Computed values

Task: estimate the r²SCAN result for Y3RuSi3 (space group Pnma).
Answer: Y 4d partial density of states at the Fermi level per eV per Y atom 0.46, Ru 4d partial density of states at the Fermi level per eV per Ru atom 0.70 and Si 3p partial density of states at the Fermi level per eV per Si atom 0.19